DFT results

Calculations on orthorhombic TaHf2NbSi4 (space group Pmmm, No. 47) with PET-MAD-S 1.6 (machine-learned potential) yield a unit cell volume of 132.7 Å³ and a number of formula units Z of 1.
Calculations on trigonal TaMoSSe3 (space group P3m1, No. 156) with r²SCAN+rVV10 yield a volume of the unit cell of 124.3 Å³ and a number of atoms in the cell of 6.
Calculations on hexagonal SrNi2Si (space group P6_3/mmc, No. 194) with r²SCAN+rVV10 yield a cell volume of 144.6 Å³ and a number of atoms in the cell of 8.
Calculations on monoclinic BAl2N3 (space group Cc, No. 9) with PBEsol yield a conventional cell volume (24 atoms) of 210.9 Å³.
Calculations on rhombohedral LiNbO3 (space group R3c, No. 161) with PW91 yield a unit-cell volume (hexagonal axes, 30 atoms) of 328.8 Å³.
Calculations on tetragonal Au2CuSb (space group P4/mmm, No. 123) with r²SCAN yield a volume of the unit cell (Z = 1) of 73.33 Å³ and a volume per atom of 18.33 Å³.
Calculations on monoclinic Ba2InGaN (space group P2_1/m, No. 11) with r²SCAN+rVV10 yield a cell volume V of 293.7 Å³ and a number of atoms in the cell of 10.
Calculations on tetragonal IrPt (space group P4/nmm, No. 129) with LDA yield a volume of the conventional unit cell (4 atoms) of 56.98 Å³ and a volume per atom of 14.25 Å³.
Calculations on hexagonal Cd4Pd2GaAl (space group P-6m2, No. 187) with r²SCAN yield a cell volume V of 148.0 Å³, a number of formula units Z of 1 and a volume per atom of 18.50 Å³.
With r²SCAN, we obtain for Ti3C2 (space group C2/m) a unit cell volume (Z = 4) of 242.4 Å³ and a volume per atom of 12.12 Å³.
Calculations on orthorhombic SrPbO3 (space group Pnma, No. 62) with r²SCAN yield a unit cell volume of 295.2 Å³ and a number of formula units Z of 4.
With MACE-MPA-0 (machine-learned potential), we obtain for trigonal Ga2Al2NAs3 (space group P3m1, No. 156) a conventional cell volume of 160.2 Å³ and a number of formula units Z of 1.